Calculated properties

According to r2SCAN shifted to the HSE06 gap, In$_{2}$USnO$_{8}$ (Cmmm, #65) has a refractive index at 589 nm (along a) of 2.12, a refractive index at 589 nm (along b) of 2.00 and a refractive index at 589 nm (along c) of 2.18.
According to r2SCAN+rVV10 shifted to the HSE06 gap, RbInPu2Br8 (P2/m) has a refractive index at 589 nm (at 32° from a) of 1.83, a refractive index at 589 nm (along b) of 1.90 and a refractive index at 589 nm (at 32° from c) of 1.99.
At the r2SCAN+rVV10 shifted to the HSE06 gap level, C$_{14}$H$_{18}$Cl$_{2}$N$_{2}$PdS$_{2}$ (P2$_{1}$/c, #14) shows a refractive index at 589 nm (along c) of 1.73, a refractive index at 589 nm (along b) of 2.14 and a refractive index at 589 nm (perpendicular to the bc plane) of 2.32.
According to r2SCAN shifted to the HSE06 gap, Sr$_{3}$CaRu$_{2}$O$_{9}$ (P2$_{1}$/c, #14) has a refractive index at 589 nm (along b) of 2.54, a refractive index at 589 nm (nearly perpendicular to the ab plane) of 2.54 and a refractive index at 589 nm (at 8° from a) of 2.57.